1. ZrRhAs (space group P-62m, no. 189): r2SCAN cell volume V (9 atoms) 149.3 Å³
2. AlIn2GaPAs3 (space group Pm, no. 6): PBEsol cell volume V 395.0 Å³, number of formula units Z 2, volume per atom 24.68 Å³
3. TaPd (space group P4/nmm): EAM (force field) (remark: doubtful: it relaxed to a cell whose proportions differ from the given one's by over 8%) cell volume V (4 atoms) 68.58 Å³
4. rock salt lutetium monosulfide (space group Fm-3m, no. 225): HSE06 cell volume V 155.4 Å³, number of formula units Z 4, volume per atom 19.43 Å³
5. Co2HfSi2 (space group I4/mmm, no. 139): HSE06 cell volume V 129.7 Å³, number of atoms in the cell 10
6. GaBNAs (space group P-6m2, no. 187): r²SCAN+rVV10 cell volume V 64.63 Å³, number of atoms in the cell 4
7. Ge4Se2STe (space group Cmmm, no. 65): LDA cell volume V 340.1 Å³, number of formula units Z 2
8. RbAuSe2O8 (space group P-1): r2SCAN cell volume V 194.1 Å³, number of formula units Z 1
9. lautite (CuAsS): HSE06 cell volume V 235.7 Å³, number of atoms in the cell 12, volume per atom 19.64 Å³
10. Ca2WMoO6 (space group P2_1/c, no. 14): r²SCAN+U cell volume V 243.0 Å³, number of formula units Z 2
11. Ba8N4BrClI2 (space group P2/m): r2SCAN cell volume V 483.3 Å³, number of formula units Z 1, volume per atom 30.21 Å³
12. Cd2CoFeO6 (space group P-1, no. 2): r²SCAN+U cell volume V (10 atoms) 106.6 Å³, volume per atom 10.66 Å³